DFT results

Task: estimate the PBEsol result for ZrCoNiSi2 in I-4m2, #119.
Answer: transverse speed of sound in a polycrystal 3.707 km/s and elastic Debye temperature 519.3 K

Task: estimate the r2SCAN result for BeInAlTeSe3 in P1, #1.
Answer: transverse speed of sound in a polycrystal 2.303 km/s and elastic Debye temperature 257.3 K

Q: What does rVV10 give for Au3Te6BrCl2 in P1, #1?
A: The transverse speed of sound in a polycrystal is 1.227 km/s and the elastic Debye temperature is 132.4 K.

Q: What does PBEsol give for Bi2InTeSe3Cl in Cm?
A: The transverse speed of sound in a polycrystal is 1.409 km/s and the elastic Debye temperature is 154.8 K.

Task: estimate the r2SCAN result for TiPdNi2Ge2 in P4mm.
Answer: transverse speed of sound in a polycrystal 2.564 km/s and elastic Debye temperature 357.0 K

Q: What does r2SCAN give for ReSn4 in I4/mmm, #139?
A: The transverse speed of sound in a polycrystal is 2.239 km/s and the elastic Debye temperature is 253.9 K.

Q: What does r2SCAN give for Ca2Co2AgAuGe4 in C222, #21 (remark: not the ground state; doubtful)?
A: The transverse speed of sound in a polycrystal is 2.487 km/s and the elastic Debye temperature is 311.4 K.

Task: estimate the HSE06 result for In3Ga3AsP5 in Pm.
Answer: transverse speed of sound in a polycrystal 2.716 km/s and elastic Debye temperature 310.4 K

Task: estimate the r2SCAN result for InGa3Al3Sb7 in R3m, #160.
Answer: transverse speed of sound in a polycrystal 2.515 km/s and elastic Debye temperature 267.6 K

Q: What does PET-OMat-S (machine-learned potential) give for Mn10FeCoNi8 in I4/m?
A: The transverse speed of sound in a polycrystal is 2.767 km/s and the elastic Debye temperature is 401.3 K.

Task: estimate the PBEsol result for Mg2PbGePAs3 in P1.
Answer: transverse speed of sound in a polycrystal 2.173 km/s and elastic Debye temperature 244.3 K

Task: estimate the PBEsol result for ordered Al0.5Ga0.5N in Pmn21, #31.
Answer: transverse speed of sound in a polycrystal 4.891 km/s and elastic Debye temperature 729.4 K

Task: estimate the PET-OMat-S (machine-learned potential) result for Cs2Rb2Au2HCl in P2/m, #10.
Answer: transverse speed of sound in a polycrystal 1.113 km/s and elastic Debye temperature 106.0 K

Q: What does PBEsol give for Ba4Ra2As3I3 in P-1, #2?
A: The transverse speed of sound in a polycrystal is 1.609 km/s and the elastic Debye temperature is 154.2 K.

Task: estimate the PBEsol result for MoAs2 in Cmc21.
Answer: transverse speed of sound in a polycrystal 3.589 km/s and elastic Debye temperature 462.9 K

Task: estimate the SevenNet-l3i5 (machine-learned potential) result for Sn7Ge6Pb2Si in Pm, #6.
Answer: transverse speed of sound in a polycrystal 1.457 km/s and elastic Debye temperature 156.2 K

Task: estimate the SevenNet-0 (machine-learned potential) result for TaAgPt3 in Cm.
Answer: transverse speed of sound in a polycrystal 1.552 km/s and elastic Debye temperature 206.5 K

Task: estimate the PBEsol result for SrPtAs2O8 in C2/m, #12.
Answer: transverse speed of sound in a polycrystal 2.410 km/s and elastic Debye temperature 334.8 K

Q: What does MACE-MPA-0 (machine-learned potential) give for Rb2PdSeS in C2/m, #12?
A: The transverse speed of sound in a polycrystal is 1.633 km/s and the elastic Debye temperature is 176.9 K.

Q: What does MACE-MPA-0 (machine-learned potential) give for Rb8Na4Bi3As in Imm2, #44?
A: The transverse speed of sound in a polycrystal is 1.347 km/s and the elastic Debye temperature is 126.0 K.

Task: estimate the PET-OMat-S (machine-learned potential) result for Cr3PtAu4 in Cmmm (remark: not the ground state).
Answer: transverse speed of sound in a polycrystal 1.758 km/s and elastic Debye temperature 230.2 K

Q: What does SevenNet-0 (machine-learned potential) give for MgHg2Be2ZnS6 in Cm, #8?
A: The transverse speed of sound in a polycrystal is 2.306 km/s and the elastic Debye temperature is 280.8 K.

Task: estimate the MACE-MPA-0 (machine-learned potential) result for Cs2YbBrCl3 in Cmcm, #63.
Answer: transverse speed of sound in a polycrystal 1.580 km/s and elastic Debye temperature 155.2 K

Q: What does PET-OMAD-S (machine-learned potential) give for ordered ScSi0.75Ge0.25 in Cm, #8?
A: The transverse speed of sound in a polycrystal is 4.173 km/s and the elastic Debye temperature is 526.1 K.

Q: What does PET-OMat-S (machine-learned potential) give for Mg2CoZn2Cu in C2/m?
A: The transverse speed of sound in a polycrystal is 2.809 km/s and the elastic Debye temperature is 378.6 K.

Q: What does PET-MAD-S 1.6 (machine-learned potential) give for WHf3S4Se4 in Cc, #9?
A: The transverse speed of sound in a polycrystal is 1.927 km/s and the elastic Debye temperature is 223.8 K.

Task: estimate the PBEsol result for NbNiGe in I4/mmm, #139.
Answer: transverse speed of sound in a polycrystal 3.334 km/s and elastic Debye temperature 459.2 K

Q: What does PET-MAD-S 1.6 (machine-learned potential) give for Ca2AlGaN2 in Ima2?
A: The transverse speed of sound in a polycrystal is 3.816 km/s and the elastic Debye temperature is 500.4 K.

Task: estimate the HSEsol result for WPd2 in Immm, #71.
Answer: transverse speed of sound in a polycrystal 2.906 km/s and elastic Debye temperature 397.8 K

Task: estimate the PBEsol result for Cd2Si2P3As in C2, #5.
Answer: transverse speed of sound in a polycrystal 2.972 km/s and elastic Debye temperature 354.8 K

Q: What does r2SCAN give for GaAl4As2P3 in I-4m2?
A: The transverse speed of sound in a polycrystal is 3.926 km/s and the elastic Debye temperature is 467.7 K.